r²SCAN+rVV10 run on CaBi2 in Cmcm finished: total spin moment = 0.00 μB per formula unit